DFT results

We ran r²SCAN + SOC on electrons in the conduction band of As4 Be1 Cd1 Si2 [I-4] and found that its Seebeck coefficient at 300 K and a carrier concentration of 1e+18 cm⁻³ is -501 μV K⁻¹, its Seebeck coefficient at 300 K and a carrier concentration of 1e+19 cm⁻³ is -310 μV K⁻¹, its Seebeck coefficient at 300 K and a carrier concentration of 1e+20 cm⁻³ is -146 μV K⁻¹ and its Seebeck coefficient at 300 K and a carrier concentration of 1e+21 cm⁻³ is -55 μV K⁻¹.